Simulation summary

At the r2SCAN with HSE06 band edges level, La at the Ca position in Sr₂CaO₃ [P3̄m1, no. 164] (in the growth that favours it most) (remark: further charges may be stable) shows a charge-state +1 formation energy (EF at the VB maximum) of -4.13 eV and a charge-state 0 formation energy (EF at the VB maximum) of 0.72 eV.